intermetallic V2WAl (P4/mmm); r²SCAN; plasma frequency: 2.72 eV; rms Fermi velocity: 2.71 ×10⁵ m/s; resistivity times mean free path: 19.1 ×10⁻¹⁶ Ω m²; lowest plasma frequency: 1.59 eV; highest plasma frequency: 3.13 eV; resistivity times mean free path along best axis: 14.9 ×10⁻¹⁶ Ω m²
Lu(CH3ON)2(HCO2)3 (C2); r2SCAN shifted to the HSE06 gap; onset of direct absorption at 1 per μm: 6.46 eV; theoretical onset above band gap: 0.09 eV; onset of direct absorption at 10 per μm: 6.78 eV; direct absorption at 589 nm: 0.00 per μm; efficiency of an ideal solar cell 0.5 μm thick by direct absorption: 0.0 %
niobium tungsten boride (NbWB) (Cmcm); r²SCAN; lattice constant a: 3.260 Å; lattice constant b: 14.95 Å; lattice constant c: 3.179 Å; density: 12.33 g/cm³; mean distance to the nearest neighbour: 2.260 Å
As2Se3 (C2/m); an optimally tuned hybrid with spin-orbit coupling; theoretical band gap: 0.90 eV [experiment: As2Se3 (amorphous): optical gap 1.76 eV (Tauc plot)]
amorphous Si0.72Sr0.28O1.405N0.21; r²SCAN (remark: a learned potential made the glass); static dielectric constant: 6.97
intermetallic Y2Pd2Zn3 (C2/m); r²SCAN; absorption of a small sphere in water (400 to 700 nm): 25 μm²/μm³; absorption of a small sphere in water (700 to 1350 nm): 4.8 μm²/μm³
intermetallic VPt6Ag (P4/mmm); r2SCAN + SOC; orbital moments (spins along c, V): 0.076 μB; orbital moments (spins along a, V): 0.090 μB
intermetallic CaZrAu2Ga2 (P-6m2); r²SCAN; states at the Fermi level per eV per atom of its element (Ca 3d): 0.18; states at the Fermi level per eV per atom of its element (Zr 4d): 0.64; states at the Fermi level per eV per atom of its element (Au 5d): 0.039; states at the Fermi level per eV per atom of its element (Ga 4s): 0.010; states at the Fermi level per eV per atom of its element (Ga 4p): 0.10
V5P3N (P63/mcm); r²SCAN; states at the Fermi level per eV per atom of its element (V 3d): 0.96; states at the Fermi level per eV per atom of its element (P 3p): 0.054; states at the Fermi level per eV per atom of its element (N 2p): 0.058
D019 Fe3Ge; r²SCAN; plasma frequency: 4.84 eV; rms Fermi velocity: 4.50 ×10⁵ m/s; resistivity times mean free path: 11.3 ×10⁻¹⁶ Ω m²; lowest plasma frequency: 4.46 eV; highest plasma frequency: 5.51 eV; resistivity times mean free path along best axis: 8.86 ×10⁻¹⁶ Ω m²
CrSnS2O8 (C2/m); r2SCAN+U; gap slope with pressure: -6.5 meV/GPa; theoretical gap slope with log volume: 0.34 eV; theoretical least direct gap slope with log volume: 0.28 eV; log moment slope with log volume: 0.04; hydrostatic bulk modulus: 52.8 GPa
C13H12S2 (P21212); r2SCAN+rVV10; gap slope with pressure: -99.8 meV/GPa; theoretical gap slope with log volume: 1.15 eV; theoretical least direct gap slope with log volume: 0.95 eV; hydrostatic bulk modulus: 11.5 GPa
ordered Sn0.125Ge0.875Te (R3m); r2SCAN+rVV10; electron density of states mass: 0.48 m_e; effective density of conduction states at 300 K: 8.3e+18 per cm³; distance to the next conduction band: 0.00 eV; hole mass: 0.11 m_e; hole density of states mass: 0.11 m_e; effective density of valence states at 300 K: 9.2e+17 per cm³
NiRbPS4 (I4/mcm); r2SCAN+rVV10; electron density of states mass: 2.0 m_e; effective density of conduction states at 300 K: 7.3e+19 per cm³; distance to the next conduction band: 0.28 eV; hole mass: 4.5 m_e; hole density of states mass: 5.1 m_e; effective density of valence states at 300 K: 2.9e+20 per cm³
K4P2O7 (P63/mmc); r²SCAN; electron mass (in the ab plane): 0.65 m_e; electron mass (along c): 0.60 m_e
strontium silver aluminum sulfide (SrAg2AlS4) (I222); r²SCAN; colour CIELAB (L*): 45; colour CIELAB (a*): 3; colour CIELAB (b*): -3; colour CIELAB (C*): 4
Na2CaFeO4 (I-4); r2SCAN+U shifted to the HSE06 gap; refractive index at 589 nm (across c): 2.09; refractive index at 589 nm (along c): 1.76
amorphous Ti30Mg28Zr23N19; r²SCAN (remark: a learned potential made the glass; some cells are partly ordered; not converged); thermopower at 300 K: 3.7 μV/K
lithium lanthanum palladium germanide (LiLaPdGe2) (I-4m2); r²SCAN; nearest neighbours (Ge–Ge): 2.49 Å; nearest neighbours (Li–Ge): 2.56 Å; nearest neighbours (Pd–Ge): 2.56 Å; nearest neighbours (La–Ge): 3.27 Å
K2RbCsOBr2 (I4mm); r2SCAN+rVV10; field gradient Vzz (Cs): -12.7 ×10²¹ V/m²; field gradient's asymmetry (Cs): 0.00; quadrupole coupling size (Cs): 1.05 MHz; highest NQR line (Cs): 0.226 MHz; field gradient Vzz (Rb): -8.72 ×10²¹ V/m²; field gradient's asymmetry (Rb): 0.00
SrBi2F8 (C2/m), holes; HSE06 + SOC; Seebeck coefficient at 300 K (doping 1e+18 per cm³): 627 μV/K; Seebeck coefficient at 300 K (doping 1e+19 per cm³): 429 μV/K; Seebeck coefficient at 300 K (doping 1e+20 per cm³): 237 μV/K; Seebeck coefficient at 300 K (doping 1e+21 per cm³): 80 μV/K
strontium hafnium technetium oxide (Sr24Hf3TcO32) (Pm-3m); r²SCAN; volume: 17.2 Å³/atom
Ba3PtO6 (C2/m); r²SCAN; electrons per atom (filled shells, Ba 5p): 5.8; band centre from the Fermi level (filled shells, Ba 5p): -11.36 eV; electrons per atom (filled shells, Pt 5d): 7.1; band centre from the Fermi level (filled shells, Pt 5d): -5.18 eV; electrons per atom (filled shells, O 2p): 5.1; band centre from the Fermi level (filled shells, O 2p): -2.33 eV
scandium copper germanide (Sc2CuGe2) (C2/m); r²SCAN; volume: 17.4 Å³/atom
PbN3Br (Pnma); r2SCAN shifted to the HSE06 gap + SOC; refractive index at long wavelengths: 2.35; electronic permittivity: 5.52; refractive index at 589 nm: 2.52; birefringence at long wavelengths: 0.483; birefringence at 589 nm: 0.588; Abbe number: 10
strontium gold germanide (Sr5Au4Ge) (P4/mmm); r²SCAN; states at Fermi level with spin-orbit coupling: 0.58 per eV per atom
Fe3Am(BO3)4 (C2); r2SCAN+U; energy above hull: 15 meV/atom; density: 5.28 g/cm³; formation energy with spin-orbit coupling: -2.424 eV/atom
strontium titanium vanadium oxide (Sr3Ti2VO9) (C2/m); r2SCAN+U; quadrupole coupling size (V): 4.28 MHz; highest NQR line (V): 0.918 MHz
Cu2MnCl6 (P21/c); HSE06; sizes of the largest moments within atomic spheres (Mn): 4.43 μB; sizes of the largest moments within atomic spheres (Cu): 0.66 μB; sizes of the largest moments within atomic spheres (Cl): 0.10 μB
ordered Hg0.2Cd0.8Se (P3m1); r2SCAN+rVV10 shifted to the HSE06 gap; theoretical onset above band gap: 0.03 eV; onset of direct absorption at 10 per μm: 2.74 eV; direct absorption at 589 nm: 7.2 per μm; efficiency of an ideal solar cell 0.5 μm thick by direct absorption: 29.2 %
yttrium tantalum oxide (YTaO4) (Cmc21); SevenNet-l3i5 (machine-learned potential); lowest optical phonon at the zone centre (negative if imaginary): 66.53 cm⁻¹
YLa4Si2B8 (P4/mbm); r²SCAN; density: 5.36 g/cm³; energy above competing phases: 34 meV/atom; cohesive energy: 5.89 eV/atom; states at Fermi level: 0.36 per eV per atom